Compound & Symmetry & System & Method & Remark & Result & expt. \\
\hline
ordered LiTa₀.₂₅Nb₀.₇₅O₃ & R3, no. 146 & - & r2SCAN meta-GGA & - & mean atomic volume V_at (T = 300 K) 10.73 Å³ per atom; mass density at room temperature 5.25 g cm⁻³; static-lattice bulk modulus 120 GPa; volumetric elastic modulus at 0 K 114 GPa; volumetric elastic modulus at room temperature 111 GPa; C_p(300 K) 96.5 J/(mol K) & - \\
La₄Cu₆MnS₁₀ & P1̄, no. 2 & - & r2SCAN meta-GGA & - & S_vib at 50 K 86 J/(mol K); S_vib at 100 K 256 J/(mol K); S_vib at 200 K 533 J/(mol K); S_vib at 298 K 722 J/(mol K); S_vib at 600 K 1075 J/(mol K); S_vib at 1000 K 1340 J/(mol K) & - \\
rock-salt InN & Fm3̄m, no. 225 & - & r2SCAN meta-GGA & - & C_v(50 K) 7.4 J/(mol K); C_v(100 K) 20.2 J/(mol K); C_v(200 K) 35.4 J/(mol K); C_v(298 K) 41.8 J/(mol K); C_v(600 K) 47.6 J/(mol K); C_v(1000 K) 49.0 J/(mol K) & InN (wurtzite, P63mc): heat capacity 41.22 J/(mol K) \\
AuCd-type MoPt & - & - & r2SCAN meta-GGA & - & C_v(50 K) 12.4 J/(mol K); C_v(100 K) 32.0 J/(mol K); C_v(200 K) 44.2 J/(mol K); C_v(298 K) 47.2 J/(mol K); C_v(600 K) 49.2 J/(mol K); C_v(1000 K) 49.6 J/(mol K) & - \\
Ba₄InSi & P1̄, no. 2 & - & r2SCAN meta-GGA & - & E above hull 34 meV atom⁻¹; atomisation energy per atom 2.95 eV atom⁻¹; DOS at the Fermi level 0.35 per eV per atom; Sommerfeld constant without mass enhancement 4.92 mJ/(mol K²); ρ 4.44 g cm⁻³ & - \\
amorphous Al76Ba12Sr12 oxynitride with 31% N & - & - & r2SCAN+rVV10 & a learned potential made the glass & vibrational entropy at 300 K 2.00 k_B per atom; zero-point vibrational energy 81.9 meV atom⁻¹ & - \\
Ge₃As₂Te₆ & R3m, no. 160 & - & r2SCAN+rVV10 & - & E above hull 21 meV atom⁻¹; atomisation energy per atom 3.05 eV atom⁻¹; DOS at the Fermi level 0.08 per eV per atom; Sommerfeld constant without mass enhancement 2.0 mJ/(mol K²); ρ 6.21 g cm⁻³; DFT+SOC formation energy -0.017 eV atom⁻¹ & Ge3As2Te6 (trigonal, R-3m): density 6.29 g/cm³ (X-ray density) \\
ZrRuIrAl(110) surface & F4̄3m, no. 216 & 4.4 Å thick film & PBEsol+DMFT & - & electronic heat capacity coefficient 4.940 mJ/(mol K²) & - \\
IrPtSn₂ & P3̄m1, no. 164 & - & r2SCAN meta-GGA & - & E above hull 0.0 meV atom⁻¹; atomisation energy per atom 5.28 eV atom⁻¹; DOS at the Fermi level 0.37 per eV per atom; Sommerfeld constant without mass enhancement 3.48 mJ/(mol K²); ρ 13.07 g cm⁻³; DFT+SOC formation energy -0.415 eV atom⁻¹ & - \\
SrMgPtZn₂ & Imm2, no. 44 & - & r2SCAN meta-GGA & - & E above hull 47 meV atom⁻¹; atomisation energy per atom 2.95 eV atom⁻¹; DOS at the Fermi level 0.41 per eV per atom; Sommerfeld constant without mass enhancement 4.90 mJ/(mol K²); ρ 6.87 g cm⁻³; DFT+SOC formation energy -0.505 eV atom⁻¹ & - \\
amorphous ZrO₂–Bi₂O₃–TiO₂ (61.3 mol% ZrO₂, 22.7 mol% Bi₂O₃, 16 mol% TiO₂) & - & - & r2SCAN+rVV10 & a learned potential made the glass & vibrational entropy at 300 K 2.69 k_B per atom; zero-point vibrational energy 61.8 meV atom⁻¹ & - \\
Ti₂Pt₉Sn & P4/mmm, no. 123 & - & r2SCAN meta-GGA & - & E above hull 0.0 meV atom⁻¹; atomisation energy per atom 6.07 eV atom⁻¹; DOS at the Fermi level 0.27 per eV per atom; Sommerfeld constant without mass enhancement 7.6 mJ/(mol K²); ρ 17.6 g cm⁻³; DFT+SOC formation energy -0.726 eV atom⁻¹ & - \\